{"formula": "CoPd2PtTe6", "sg": "R-3, No. 148", "case": "1 GPa", "xc": "PBEsol+DMFT", "largest lasting moment of a d shell in the paramagnet [μB]": 0.177, "largest instantaneous moment of a d shell [μB]": 1.363, "mass enhancement of the quasiparticles": 1.117}
{"formula": "SrNiSn3", "sg": "Fmm2", "xc": "PBEsol+DMFT", "largest lasting moment of a d shell in the paramagnet [μB]": 0.035, "largest instantaneous moment of a d shell [μB]": 0.935, "mass enhancement of the quasiparticles": 1.072}
{"formula": "LaNiSb2", "sg": "P4/nmm, No. 129", "case": "biaxially strained by +0.5% in the (110) plane", "xc": "PBEsol+DMFT", "largest lasting moment of a d shell in the paramagnet [μB]": 0.074, "largest instantaneous moment of a d shell [μB]": 0.956, "mass enhancement of the quasiparticles": 1.202}
{"formula": "Nb6InSn", "sg": "Pm-3, No. 200", "xc": "PBEsol+DMFT", "largest lasting moment of a d shell in the paramagnet [μB]": 0.190, "largest instantaneous moment of a d shell [μB]": 1.752, "mass enhancement of the quasiparticles": 1.143}
{"formula": "PdAu2", "sg": "Cmcm", "xc": "PBEsol+DMFT", "largest lasting moment of a d shell in the paramagnet [μB]": 0.018, "largest instantaneous moment of a d shell [μB]": 0.628, "mass enhancement of the quasiparticles": 1.023}
{"formula": "NiPd4In", "sg": "Cmmm, No. 65", "xc": "PBEsol+DMFT", "largest lasting moment of a d shell in the paramagnet [μB]": 0.771, "largest instantaneous moment of a d shell [μB]": 1.053}
{"formula": "D022 Mn3Ga", "sg": "I4/mmm", "xc": "PBEsol+DMFT", "remark": "not the ground state", "largest lasting moment of a d shell in the paramagnet [μB]": 1.982, "largest instantaneous moment of a d shell [μB]": 2.658}
{"formula": "NbCo2Si", "sg": "Fm-3m", "xc": "PBEsol+DMFT", "largest lasting moment of a d shell in the paramagnet [μB]": 0.533, "largest instantaneous moment of a d shell [μB]": 1.686, "mass enhancement of the quasiparticles": 1.821}
{"formula": "CrRuFeGa", "sg": "F-43m, No. 216", "xc": "PBEsol+DMFT", "largest lasting moment of a d shell in the paramagnet [μB]": 1.424, "largest instantaneous moment of a d shell [μB]": 2.378, "mass enhancement of the quasiparticles": 2.413}
{"formula": "VFe2Pt2", "sg": "C2/m", "case": "(100) surface, 8.9 Å film", "xc": "PBEsol+DMFT", "largest lasting moment of a d shell in the paramagnet [μB]": 2.823, "largest instantaneous moment of a d shell [μB]": 2.934}
{"formula": "SrPdNiSb2(100) slab", "sg": "P4/nmm, No. 129", "case": "4.5 Å thin film", "xc": "PBEsol+DMFT", "largest lasting moment of a d shell in the paramagnet [μB]": 0.112, "largest instantaneous moment of a d shell [μB]": 0.950, "mass enhancement of the quasiparticles": 1.242}
{"formula": "Hf2NbIn", "sg": "P4/mmm, No. 123", "xc": "PBEsol+DMFT", "largest lasting moment of a d shell in the paramagnet [μB]": 0.152, "largest instantaneous moment of a d shell [μB]": 1.722, "mass enhancement of the quasiparticles": 1.056}
{"formula": "W2V2S5Se3", "sg": "P3m1, No. 156", "xc": "PBEsol+DMFT", "largest lasting moment of a d shell in the paramagnet [μB]": 0.511, "largest instantaneous moment of a d shell [μB]": 1.836}
{"formula": "CuCrO2", "sg": "Cmcm", "case": "+3% uniaxial strain along [100]", "xc": "PBEsol+DMFT", "largest lasting moment of a d shell in the paramagnet [μB]": 2.905, "largest instantaneous moment of a d shell [μB]": 3.052}
{"formula": "ScPd", "sg": "Cmmm", "xc": "PBEsol+DMFT", "remark": "doubtful: differences from other cells or methods may come from unequal k-meshes, smearings or other settings", "largest lasting moment of a d shell in the paramagnet [μB]": 0.000, "largest instantaneous moment of a d shell [μB]": 0.739, "mass enhancement of the quasiparticles": 1.007}
{"formula": "Mn3Co3Ni2", "sg": "Immm", "case": "+2% biaxial strain in the (100) plane", "xc": "PBEsol+DMFT", "largest lasting moment of a d shell in the paramagnet [μB]": 3.207, "largest instantaneous moment of a d shell [μB]": 3.446}
{"formula": "Hf2NbB6", "sg": "P6/mmm", "xc": "PBEsol+DMFT", "largest lasting moment of a d shell in the paramagnet [μB]": 0.047, "largest instantaneous moment of a d shell [μB]": 1.675, "mass enhancement of the quasiparticles": 1.031}
{"formula": "Fe3Co3Ni", "sg": "I4mm", "case": "-2.4% biaxial strain in the (110) plane", "xc": "PBEsol+DMFT", "largest lasting moment of a d shell in the paramagnet [μB]": 2.091, "largest instantaneous moment of a d shell [μB]": 2.526}
{"formula": "Ti2ZnGa", "sg": "P4/mmm, No. 123", "case": "biaxially strained by +2.4% in the (001) plane", "xc": "PBEsol+DMFT", "largest lasting moment of a d shell in the paramagnet [μB]": 0.340, "largest instantaneous moment of a d shell [μB]": 1.696, "mass enhancement of the quasiparticles": 1.371}
{"formula": "CaPdNiP2", "sg": "I-4m2, No. 119", "xc": "PBEsol+DMFT", "largest lasting moment of a d shell in the paramagnet [μB]": 0.087, "largest instantaneous moment of a d shell [μB]": 0.971, "mass enhancement of the quasiparticles": 1.232}
{"formula": "Sc2MnRu2Sn", "sg": "C2/m, No. 12", "xc": "PBEsol+DMFT", "largest lasting moment of a d shell in the paramagnet [μB]": 3.127, "largest instantaneous moment of a d shell [μB]": 3.352}
{"formula": "Sc4PdNi2Cu", "sg": "R-3m", "case": "+4.5% shear strain between [0001] and [1-100]", "xc": "PBEsol+DMFT", "largest lasting moment of a d shell in the paramagnet [μB]": 0.062, "largest instantaneous moment of a d shell [μB]": 1.012, "mass enhancement of the quasiparticles": 1.091}
{"formula": "Nb2TiC3", "sg": "Immm, No. 71", "xc": "PBEsol+DMFT", "largest lasting moment of a d shell in the paramagnet [μB]": 0.042, "largest instantaneous moment of a d shell [μB]": 1.649, "mass enhancement of the quasiparticles": 1.060}
{"formula": "VNbO4", "sg": "I-4m2, No. 119", "xc": "PBEsol+DMFT", "largest lasting moment of a d shell in the paramagnet [μB]": 1.943, "largest instantaneous moment of a d shell [μB]": 2.169}
{"formula": "Ti4Co7Ge6", "sg": "Im-3m, No. 229", "xc": "PBEsol+DMFT", "largest lasting moment of a d shell in the paramagnet [μB]": 0.157, "largest instantaneous moment of a d shell [μB]": 1.611}
{"formula": "CrPd9Au2", "sg": "I4/mmm, No. 139", "case": "ordered, space group I4/mmm, 67% unlike pairs", "xc": "PBEsol+DMFT", "largest lasting moment of a d shell in the paramagnet [μB]": 4.368, "largest instantaneous moment of a d shell [μB]": 4.447}
{"formula": "PtFeP2", "sg": "P2_1/m, No. 11", "case": "using the RuFeP2 cell parameters", "xc": "PBEsol+DMFT", "largest lasting moment of a d shell in the paramagnet [μB]": 0.239, "largest instantaneous moment of a d shell [μB]": 1.601, "mass enhancement of the quasiparticles": 1.252}
{"formula": "SrNi4SbAs2", "sg": "P4/mmm, No. 123", "xc": "PBEsol+DMFT", "largest lasting moment of a d shell in the paramagnet [μB]": 0.105, "largest instantaneous moment of a d shell [μB]": 0.994}
{"formula": "FePt2Mn", "sg": "Pmmm", "xc": "PBEsol+DMFT", "remark": "not the ground state", "largest lasting moment of a d shell in the paramagnet [μB]": 3.697, "largest instantaneous moment of a d shell [μB]": 3.841}
{"formula": "Ag2NiAu", "sg": "P4/mmm, No. 123", "xc": "PBEsol+DMFT", "largest lasting moment of a d shell in the paramagnet [μB]": 0.490, "largest instantaneous moment of a d shell [μB]": 1.011, "mass enhancement of the quasiparticles": 2.421}
{"formula": "ZrCr2Al4", "sg": "I4/mmm", "xc": "PBEsol+DMFT", "largest lasting moment of a d shell in the paramagnet [μB]": 0.700, "largest instantaneous moment of a d shell [μB]": 2.148, "mass enhancement of the quasiparticles": 1.564}
{"formula": "Ni2Si3", "sg": "P63/mmc", "xc": "PBEsol+DMFT", "largest lasting moment of a d shell in the paramagnet [μB]": 0.000, "largest instantaneous moment of a d shell [μB]": 0.970, "mass enhancement of the quasiparticles": 1.076}